First-principles data

DFT (r2SCAN) gives tetragonal Ti2MoMn [No. 123] a maximum spin moment within an atomic sphere of 3.47 μB.

r2SCAN+rVV10 gives orthorhombic AgGa4S7 [No. 31] a principal component of the electric field gradient at the silver site of 15.5 ×10²¹ V/m² and an asymmetry parameter of the electric field gradient at Ag of 0.30.

r2SCAN+rVV10 predicts that CsCaAs [P4/nmm] has an effective mass of electrons of 0.56 m₀.

DFT (r2SCAN) predicts that Ni5Pd2 [Ibam] has a largest atom-resolved magnetic moment of 0.90 μB, a magnetic polarization J of 0.62 T, an abs(P(E_F)) of 75 % and an energy change from FM to the most stable non-FM ordering of 51 meV per magnetic atom.

r2SCAN+rVV10 gives tetragonal BaSiAs2 [No. 122] (at 600 K) an a-axis lattice thermal conductivity of a single 100 nm grain of 0.93 W/mK, a b-axis lattice thermal conductivity of a single 100 nm grain of 0.93 W/mK and a lattice thermal conductivity along the c axis within a single 100 nm grain of 0.49 W/mK.

DFT (r2SCAN) gives orthorhombic lanthanum monosilicide [No. 63] an elastic stiffness C44 of 48.4 GPa, an elastic stiffness C55 of 68.5 GPa and an elastic stiffness C66 of 44.0 GPa.

r2SCAN+rVV10 shifted to the HSE06 gap predicts that tetragonal K2AuBr7 [No. 139] has a calculated E_onset − E_g of 0.17 eV, an energy at which direct absorption first reaches 10 per micrometre of 2.00 eV, an absorption coefficient at 589 nm from direct transitions of 13 per μm and a η_max of an ideal 0.5 μm thick solar cell (direct transitions only) of 21.8 %.

r2SCAN with HSE06 band edges gives V_Bi in monoclinic Sr2Bi2O2Se3 [No. 12] (in the growth that favours it most) (remark: further charges may be stable) a formation energy in the +3 charge state with the Fermi level at the valence band maximum of 1.41 eV, a formation energy in the +1 charge state with the Fermi level at the valence band maximum of 1.39 eV, a formation energy in the -1 charge state with the Fermi level at the valence band maximum of 2.48 eV, a formation energy in the -2 charge state with the Fermi level at the valence band maximum of 2.92 eV and a formation energy in the -3 charge state with the Fermi level at the valence band maximum of 3.58 eV.